{"compound": "Zn2SO", "space_group": "Pmc21, orthorhombic", "method": "PBEsol", "ω_max(Γ) of the simulation cell [cm⁻¹]": 479.4, "ZnO–ZnS mixing energy (P63mc endmembers as reference) [meV/atom]": 62.74}
{"compound": "TaTlKCsSe4", "space_group": "I222, orthorhombic", "method": "MACE-MPA-0+D3(BJ) (machine-learned potential)", "ω_max(Γ) of the simulation cell [cm⁻¹]": 269.1, "K2TlTaSe4–Cs2TlTaSe4 mixing energy (I-42m endmembers as reference) [meV/atom]": 4.708}